DFT results

With DFT (r2SCAN), we obtain for α-zirconium phosphite a cell volume of 144.3 Å³ and a number of formula units Z of 1. With DFT (r2SCAN), we obtain for Mo4Si (space group R32) a cell volume (hexagonal axes, 240 atoms) of 3562 Å³. With DFT (r2SCAN), we obtain for Ta7Nb (space group Im-3m) a cell volume (16 atoms) of 290.5 Å³ and a volume per atom of 18.15 Å³. With revPBE0, we obtain for CaMnF6 (space group R-3) (remark: doubtful: it relaxed to a cell whose proportions differ from the given one's by over 8%) a cell volume (hexagonal axes) of 392.6 Å³, a number of atoms in the cell of 24 and a volume per atom of 16.36 Å³. With DFT-PBE, we obtain for Y2TaAsO8 (space group Cm) a cell volume of 298.6 Å³, a number of atoms in the cell of 24 and a volume per atom of 12.44 Å³. With DFT (r2SCAN), we obtain for InMo (space group Pm-3m) a cell volume (2 atoms) of 35.62 Å³. With r2SCAN+rVV10, we obtain for CmH2At (space group R-3m) a cell volume (hexagonal axes) of 464.9 Å³, a number of atoms in the cell of 24 and a volume per atom of 19.37 Å³. With DFT (r2SCAN), we obtain for silicon carbide (space group P6_3) a cell volume of 794.2 Å³, a number of formula units Z of 38 and a volume per atom of 10.45 Å³. With DFT-PBEsol, we obtain for InGaAl2P4 (space group Cm) a cell volume of 344.0 Å³ and a number of formula units Z of 2. With HISS+SOC, we obtain for Hf2ZnGa5 (space group Cmmm) a cell volume (16 atoms) of 268.6 Å³. Calculations on TlCu27I28 (space group P3) with r2SCAN+rVV10 yield a cell volume of 1536 Å³ and a number of atoms in the cell of 56. Calculations on Gd2AgZn (space group P4/mmm) with DFT-PBEsol yield a cell volume of 91.01 Å³ and a number of formula units Z of 1. Calculations on Ca4AuSb3 (space group C2/c) with r2SCAN+rVV10 yield a cell volume (Z = 4) of 1020 Å³ and a volume per atom of 31.88 Å³. With optB88-vdW, we obtain for Al2AsSb (space group Cm) a cell volume of 214.6 Å³ and a number of atoms in the cell of 8. With DFT (r2SCAN), we obtain for AgCu5P (space group P4/mmm) a cell volume (7 atoms) of 92.57 Å³. Calculations on AgSe2 (space group Pnnm) with DFT (r2SCAN) yield a cell volume (6 atoms) of 141.1 Å³ and a volume per atom of 23.52 Å³. With r2SCAN+rVV10, we obtain for PtSi2As4 (space group R-3m) a cell volume (hexagonal axes, Z = 3) of 453.2 Å³. With DFT (LDA), we obtain for strontium iodide (space group R-3m) a cell volume (hexagonal axes, Z = 3) of 378.2 Å³. With Stillinger-Weber (force field), we obtain for Cd3Se2S (space group Cc) a cell volume of 640.8 Å³ and a number of formula units Z of 4. With PET-OMat-S (machine-learned potential), we obtain for Co2CuAl3 (space group P4/mmm) a cell volume of 72.97 Å³ and a number of atoms in the cell of 6. With hybrid DFT (HSE06), we obtain for SrScIn (space group P4/nmm) a cell volume (6 atoms) of 195.3 Å³ and a volume per atom of 32.55 Å³. With PET-OMat-S (machine-learned potential), we obtain for TiNb5Ni9 (space group Cm) a cell volume (30 atoms) of 408.0 Å³. Calculations on Ruddlesden–Popper Sr3V2O7 (space group I4/mmm) with SevenNet-l3i5 (machine-learned potential) yield a cell volume of 316.0 Å³, a number of formula units Z of 2 and a volume per atom of 13.16 Å³. Calculations on GeBiSbSe4 (space group R3m) with DFT (LDA) yield a cell volume (hexagonal axes) of 524.6 Å³ and a number of formula units Z of 3. With DFT (LDA), we obtain for AgAuS (space group Cmcm) a cell volume of 226.6 Å³, a number of atoms in the cell of 12 and a volume per atom of 18.89 Å³. With DFT (r2SCAN), we obtain for rock-salt yttrium arsenide (space group Fm-3m) a cell volume (Z = 4) of 197.5 Å³. Calculations on Tl2MnUCl8 (space group P2/m) with r2SCAN+U+rVV10 yield a cell volume of 361.6 Å³ and a number of atoms in the cell of 12. Calculations on Y2CoPt (space group Pmc21) with DFT (r2SCAN) yield a cell volume of 174.3 Å³, a number of formula units Z of 2 and a volume per atom of 21.79 Å³. Calculations on NiSiP2 (space group P-4m2) with DFT-PBEsol yield a cell volume of 65.94 Å³ and a number of atoms in the cell of 4. With GFN1-xTB (tight binding), we obtain for SnGe (space group P6_3mc) a cell volume (4 atoms) of 113.1 Å³. With DFT (r2SCAN), we obtain for AgCuO3 (space group Cc) a cell volume (Z = 4) of 222.6 Å³. With rev-vdW-DF2, we obtain for Al2B2Sb3As (space group Cm) a cell volume (16 atoms) of 356.9 Å³.